## tetragonal magnesium boron nitride (Mg₃BN₃) (P4/mmm), (110) surface plane, terminated by Mg₃BN₃ over Mg₃BN₃, from the bulk band edges
r2SCAN results
surface electron affinity: 2.82 eV

## orthorhombic lithium metasilicate (Li₂SiO₃) (Cmc2₁), (110) surface plane, film thickness 9.3 Å
revTPSS results
surface electron affinity: 1.19 eV

## indium vanadate-I, (001) surface plane, terminated by 2 O over In, from the bulk band edges
HSE06 results
surface electron affinity: 3.93 eV

## hexagonal strontium nickelate (SrNiO₃) (P6₃mc), (101̄0) surface plane, film thickness 13.9 Å
r2SCAN results
surface electron affinity: 2.84 eV

## triclinic Cr₇O₂₄P₆ (P1̄), (010) surface plane, terminated by O (out of CrO₃) over CrO₂ (out of CrO₃) and P, from the bulk band edges
HSE06 results
surface electron affinity: 3.45 eV

## tetragonal LaO₈V₂Y (I4̄m2), (100) surface plane, terminated by 2 O over LaYV₂O₄, from the bulk band edges
HSE06 results
surface electron affinity: 3.95 eV

## orthorhombic Ba₂Cu₂O₅ (Pna2₁), (100) surface plane, terminated by O (out of BaO) over Cu, Ba (out of BaO) and O, from the bulk band edges
r2SCAN results
surface electron affinity: 3.48 eV

## cubic Ca₃F₈Sr (Pm3̄m), (111) surface plane, terminated by 4 F over SrCa₃, from the bulk band edges
HSE06 results
surface electron affinity: 0.30 eV

## monoclinic HfSSe (Cm), 2D slab, 1L
HSE06+D3 results
surface electron affinity: 4.85 eV

## monoclinic BaFS (C2/m), (111) surface plane, terminated by SF over 2 Ba, from the bulk band edges
r2SCAN results
surface electron affinity: 1.73 eV

## rhombohedral MgPb₃S₅Sn (R3m), (112̄0) surface plane, film thickness 6.1 Å
PBEsol results
surface electron affinity: 3.93 eV

## orthorhombic BiMoO₈PRb₂ (Ibca), (011) surface plane, terminated by Rb over BiO, from the bulk band edges
HSE06 results
surface electron affinity: 1.33 eV